[HSE06] magnesium aluminum oxide spinel (Fd-3m): K_HSE06 = 202 GPa, G_HSE06 = 107 GPa, E (HSE06) = 272 GPa; vs lab value: bulk modulus = 203.1 GPa (spinel), shear modulus = 107 GPa (ceramic, extrapolated to zero porosity), Young's modulus = 238 GPa (ceramic)
[HSE06] Co2MnAl (Fm-3m) (remark: relaxed again to a volume 18% larger than its try's): K_HSE06 = 89 GPa
[HSE06] rhombohedral Ag2Li3F4 (R-3m): K_HSE06 = 77 GPa, G_HSE06 = 32 GPa, E (HSE06) = 85 GPa
[HSE06] KMn4Fe2O11(OH) (C2/m): K_HSE06 = 116 GPa, G_HSE06 = 63 GPa, E (HSE06) = 161 GPa